Co4AsP3Te4 (space group Cm, #8) was studied in r²SCAN, where its formation enthalpy equals -0.25 eV atom⁻¹.

Within r²SCAN, Ag9Ga2Sn (space group P4/mmm) is found to have an Ag 4d projected DOS at the Fermi level (states/eV per Ag atom) of 0.057, a Ga 4s projected DOS at the Fermi level (states/eV per Ga atom) of 0.12, a Ga 4p projected DOS at the Fermi level (states/eV per Ga atom) of 0.59, a Sn 5s projected DOS at the Fermi level (states/eV per Sn atom) of 0.11 and a Sn 5p projected DOS at the Fermi level (states/eV per Sn atom) of 0.63.

A substitutional F impurity at the Se site (F_Se) in HgMg2Se3 (space group Cc, #9) (Wyckoff site 4a, (x, y, z) = (0.37, 0.09, 0.12), atomic chemical potentials minimizing the defect formation energy) was studied in r²SCAN+rVV10 with HSE06 band edges, where its midgap formation energy equals 0.98 eV.

Within r²SCAN, Co4NbTi (space group F-43m, #216) is found to have a modulus of rigidity of 79.1 GPa, a Young's modulus E of 209 GPa, a Poisson ratio of 0.32, a density of 8.23 g/cm3, a bulk modulus B of 197 GPa and an AU of 0.88.

Within r²SCAN+SOC, electrons in BeSiAsP (space group Cc) is found to have a thermoelectric power (TEP) at 600 K with doping of 1e+18 per cubic centimetre of -590 μV/K, a thermoelectric power (TEP) at 600 K with doping of 1e+19 per cubic centimetre of -392 μV/K, a thermoelectric power (TEP) at 600 K with doping of 1e+20 per cubic centimetre of -203 μV/K and a thermoelectric power (TEP) at 600 K with doping of 1e+21 per cubic centimetre of -71 μV/K.

InYbCsTe3 (space group Cmcm, #63) was studied in r²SCAN+rVV10, where its first-neighbor distance r(In–Te) equals 2.77 Å, its first-neighbor distance r(Yb–Te) equals 3.16 Å and its first-neighbor distance r(Cs–Te) equals 3.85 Å.

BiK3As6Se12 (space group P-3, #147) (+1% [1-100] uniaxial strain) was studied in GGA-PBEsol, where its strain energy equals 0.213 meV atom⁻¹ and its uniaxial stress σ (positive in tension) equals 0.342 GPa.

Within an optimally tuned hybrid with spin-orbit coupling, InAlTe3 (space group Cc) is found to have a calculated band gap of 1.72 eV.

Within r²SCAN, V11Ti2 (space group R-3m, #166) is found to have a Bader partial charge averaged over Ti sites of 0.88 e and a Bader partial charge averaged over V sites of -0.16 e.

SnGeO4 (space group Cmmm, #65) ((100)-plane biaxial strain: -1.2%) was studied in CHGNet 0.3.0+D3(BJ) (machine-learned potential), where its strain energy equals 4.124 meV atom⁻¹ and its mean biaxial stress (tension positive) equals -5.267 GPa.

Within r²SCAN+rVV10, a LaRh2(100) (Fd-3m)/Gd2BiO2(001) (I4/mmm) stack is found to have a work of separation per unit area of 2.65 J m-2, a shortest interatomic distance across the interface of 2.70 Å and a work function of LaRh2 minus that of Gd2BiO2 of -1.71 eV.

Within LDA, ZrIr (space group P4/mmm) is found to have a N(E) within ~0.2 eV of EF of 0.955 states/eV per atom, an avg. Fermi velocity vF of 4.929 10⁵ m/s, a G_Hill of 51.48 GPa, a VRH-averaged elastic modulus E of 143.7 GPa, a C11 of 267.3 GPa and a C12 of 190.2 GPa.